DFT results

compound  space group  functional  result
C₂₄H₁₆HgMn₂N₄S₆Sb₂  P1̄  r2SCAN+rVV10 shifted to the HSE06 gap  calculated energy difference ΔE (absorption onset minus band gap) 0.13 eV; direct-transition absorption onset at α = 10 × 10⁴ cm⁻¹ 3.84 eV; α_direct at λ = 589 nm 0.82 per μm; theoretical maximum power conversion efficiency of a 0.5 μm thick solar cell from direct absorption 18.0 %
SrAcON  P4/mmm  r2SCAN shifted to the HSE06 gap  calculated energy difference ΔE (absorption onset minus band gap) 0.24 eV; direct-transition absorption onset at α = 10 × 10⁴ cm⁻¹ 2.85 eV; α_direct at λ = 589 nm 6.9 per μm; theoretical maximum power conversion efficiency of a 0.5 μm thick solar cell from direct absorption 22.7 %
LiSrGaP2  C2/m  r2SCAN shifted to the HSE06 gap  calculated energy difference ΔE (absorption onset minus band gap) 0.17 eV; direct-transition absorption onset at α = 10 × 10⁴ cm⁻¹ 2.89 eV; α_direct at λ = 589 nm 3.7 per μm; theoretical maximum power conversion efficiency of a 0.5 μm thick solar cell from direct absorption 25.8 %
La4FeSb2S10  Pbcm  r2SCAN shifted to the HSE06 gap  calculated energy difference ΔE (absorption onset minus band gap) 0.00 eV; direct-transition absorption onset at α = 10 × 10⁴ cm⁻¹ 2.07 eV; theoretical maximum power conversion efficiency of a 0.5 μm thick solar cell from direct absorption 20.1 %